Computed values

formula  space group  system  functional  Sommerfeld coefficient [mJ/(mol K²)]
Ni5Ge  C2/m  ε_biax = -1% in the (100) plane  PBEsol+DMFT  32.262
V3SeS  Cmcm  -  PBEsol+DMFT  10.750
TiTaGe  I4/mmm  -  PBEsol+DMFT  4.248
MnFeAgAl3  I4/mmm  -  PBEsol+DMFT  83.22
Ru2Si3  P-3m1  -  PBEsol+DMFT  7.395
Zr3NbTi2Ge4  Amm2  ε_biax = +1.6% in the (100) plane  PBEsol+DMFT  22.25
SnV2S6  C2/m  -  PBEsol+DMFT  34.704
TiRuFe2  P4/mmm  on the lattice of VRuFe2  PBEsol+DMFT  34.536
YNiB2  Amm2  at 4 GPa  PBEsol+DMFT  7.016
(010)-oriented BaPd2SnSb surface  P21/m  4.7 Å thick layer  PBEsol+DMFT  9.315
WNi2  I4/mmm  on the lattice of NbNi2  PBEsol+DMFT  4.593
V2ReS3Se3  Cm  -  PBEsol+DMFT  23.148